First-principles data

| compound | space group | functional | volume of the unit cell [Å³] | number of atoms in the cell |
|---|---|---|---|---|
| tetragonal ordered Zn₀.₅Hg₀.₅I₂ | P-4m2 | DFT-LDA | 215.7 | 6 |